Computed values

cubic MnAl₁₂ (Im-3, #204)
functional: r2SCAN
cell volume per atom: 15.9 Å^3/atom

orthorhombic CrCoRh₂ (Pmmm, #47)
functional: r2SCAN
optical reflectivity R at 450 nm: 63 %
optical reflectivity R at 550 nm: 63 %
optical reflectivity R at 633 nm: 66 %
optical reflectivity R at 650 nm: 67 %

Bi2P2Te4I3Br (Cm)
functional: PET-OMat-S+D3(BJ) (machine-learned potential)
E_f: -0.30 eV atom⁻¹

monoclinic Sr₂InIO₆ (C2/m, #12)
functional: r2SCAN
density of states effective mass for electrons: 0.44 m_e
CB effective density of states at 300 K: 7.2e+18 cm⁻³
energy separation to the next conduction band: 2.06 eV
hole eff. mass: 0.91 m_e
DOS effective mass m*_DOS (holes): 3.3 m_e
300 K effective density of valence-band states N_V: 1.5e+20 cm⁻³